Calculated properties

At the DFT-HSE06 level, Br3 Cl1 Mn1 Rb2 [Ama2] shows a max. abs. magnetic moment per Mn atom (within atomic spheres) of 4.34 Bohr magnetons.
According to DFT-HSE06, Cs2 F12 Ni3 Pd1 [R-3m] has a max. abs. magnetic moment per Ni atom (within atomic spheres) of 1.74 Bohr magnetons.
At the DFT-HSE06 level, As4 Bi4 Co1 Fe3 O24 [P-1] shows a max. abs. magnetic moment per Fe atom (within atomic spheres) of 4.02 Bohr magnetons, a max. abs. magnetic moment per Co atom (within atomic spheres) of 2.13 Bohr magnetons and a max. abs. magnetic moment per O atom (within atomic spheres) of 0.12 Bohr magnetons.
At the DFT-HSE06 level, Nb3 O8 [Pmma] shows a max. abs. magnetic moment per O atom (within atomic spheres) of 0.24 Bohr magnetons.